Computed values

Compound, Space group, Theory, Result
Al5CuNi4, C2/m, PBE, unit cell volume (Z = 2) 264.8 Å³
monoclinic Pb2GeSi3C3Sn3, Cm, LDA, unit cell volume (Z = 2) 495.7 Å³; volume per atom 20.66 Å³
RbPbMgCl6, P-31c, r²SCAN+rVV10, unit cell volume 558.5 Å³; number of atoms in the cell 18
Zr4Sc2C3, C2/m, PBEsol, unit cell volume 303.4 Å³; number of formula units Z 2; volume per atom 16.86 Å³
monoclinic magnesium tungstate, -, r2SCAN, unit cell volume 131.2 Å³; number of formula units Z 2
trigonal RbCu3TeSe, P3m1, HSE06, unit cell volume (Z = 1) 187.8 Å³
Hf2PbC, P63/mmc, r2SCAN, unit cell volume 143.0 Å³; number of atoms in the cell 8
Li2PtF6, P42/mnm, r2SCAN, unit cell volume 195.0 Å³; number of atoms in the cell 18